First-principles data

r2SCAN meta-GGA run on Al3Ir2NiZr2Sc (Amm2, no. 38) finished: energy above the ground-state hull = 39 meV per atom, cohesive energy = 5.90 eV atom⁻¹, Fermi-level density of states = 0.58 per eV per atom, band-structure Sommerfeld coefficient γ_band = 12.24 mJ/(mol K²), ρ = 8.29 g/cm^3, ΔH_f (incl. SOC) = -0.894 eV atom⁻¹
r²SCAN+rVV10 run on AuAgS2 (C2/m, no. 12) finished: energy above the ground-state hull = 5 meV per atom, cohesive energy = 3.39 eV atom⁻¹, Fermi-level density of states = 0.10 per eV per atom, band-structure Sommerfeld coefficient γ_band = 0.92 mJ/(mol K²), ρ = 7.65 g/cm^3, ΔH_f (incl. SOC) = -0.114 eV atom⁻¹
r2SCAN meta-GGA run on Rh6SrB4 (P6/mmm, no. 191) finished: energy above the ground-state hull = 57 meV per atom, cohesive energy = 5.85 eV atom⁻¹, Fermi-level density of states = 0.28 per eV per atom, band-structure Sommerfeld coefficient γ_band = 7.3 mJ/(mol K²), ρ = 8.04 g/cm^3
r2SCAN meta-GGA run on BaCa3Au (Pm-3m) finished: energy above the ground-state hull = 26 meV per atom, cohesive energy = 2.72 eV atom⁻¹, Fermi-level density of states = 0.69 per eV per atom, band-structure Sommerfeld coefficient γ_band = 8.10 mJ/(mol K²), ρ = 3.68 g/cm^3, ΔH_f (incl. SOC) = -0.382 eV atom⁻¹
r2SCAN meta-GGA run on Cu2CeSrSi2 (P-3m1, no. 164) finished: energy above the ground-state hull = 0.0 meV per atom, cohesive energy = 4.35 eV atom⁻¹, Fermi-level density of states = 0.12 per eV per atom, band-structure Sommerfeld coefficient γ_band = 1.62 mJ/(mol K²), ρ = 5.44 g/cm^3
r2SCAN meta-GGA run on NaLiSn2S4 (Fmm2) finished: energy above the ground-state hull = 91 meV per atom, cohesive energy = 3.44 eV atom⁻¹, Fermi-level density of states = 0.14 per eV per atom, band-structure Sommerfeld coefficient γ_band = 2.56 mJ/(mol K²), ρ = 3.68 g/cm^3, ΔH_f (incl. SOC) = -0.811 eV atom⁻¹
r2SCAN meta-GGA run on InCuTh (F-43m, no. 216) finished: energy above the ground-state hull = 0.0 meV per atom, cohesive energy = 4.47 eV atom⁻¹, Fermi-level density of states = 0.10 per eV per atom, band-structure Sommerfeld coefficient γ_band = 0.72 mJ/(mol K²), ρ = 9.25 g/cm^3, ΔH_f (incl. SOC) = -0.403 eV atom⁻¹
r2SCAN meta-GGA run on CoRh4CuGa2 (P4/mmm) finished: energy above the ground-state hull = 27 meV per atom, cohesive energy = 4.91 eV atom⁻¹, Fermi-level density of states = 0.46 per eV per atom, band-structure Sommerfeld coefficient γ_band = 8.64 mJ/(mol K²), ρ = 10.66 g/cm^3
r2SCAN meta-GGA run on PtNb6Ta (Amm2, no. 38) finished: energy above the ground-state hull = 27 meV per atom, cohesive energy = 6.76 eV atom⁻¹, Fermi-level density of states = 0.58 per eV per atom, band-structure Sommerfeld coefficient γ_band = 10.88 mJ/(mol K²), ρ = 11.1 g/cm^3, ΔH_f (incl. SOC) = -0.231 eV atom⁻¹
r²SCAN+rVV10 run on CuGeAsTe (R3m, no. 160) finished: energy above the ground-state hull = 50 meV per atom, cohesive energy = 3.48 eV atom⁻¹, Fermi-level density of states = 0.25 per eV per atom, band-structure Sommerfeld coefficient γ_band = 2.40 mJ/(mol K²), ρ = 5.81 g/cm^3, ΔH_f (incl. SOC) = -0.035 eV atom⁻¹
r2SCAN meta-GGA run on Au2BaGe (I-4m2, no. 119) finished: energy above the ground-state hull = 8 meV per atom, cohesive energy = 3.83 eV atom⁻¹, Fermi-level density of states = 0.35 per eV per atom, band-structure Sommerfeld coefficient γ_band = 3.24 mJ/(mol K²), ρ = 9.35 g/cm^3, ΔH_f (incl. SOC) = -0.640 eV atom⁻¹
r²SCAN+rVV10 run on ZrBaSb2 (R-3m, no. 166) finished: energy above the ground-state hull = 14 meV per atom, cohesive energy = 4.47 eV atom⁻¹, Fermi-level density of states = 0.19 per eV per atom, band-structure Sommerfeld coefficient γ_band = 1.80 mJ/(mol K²), ρ = 6.09 g/cm^3, ΔH_f (incl. SOC) = -1.020 eV atom⁻¹